Formula & Symmetry & Theory & Result \\
\hline
Hg₂Mn₃O₈ (mercury manganese oxide) & C2/m & r2SCAN+U & total magnetic moment 0.00 μB per formula unit \\
YSnSe₃ (yttrium tin selenide) & Imm2 & r2SCAN meta-GGA & total spin moment 0.00 μB/formula unit \\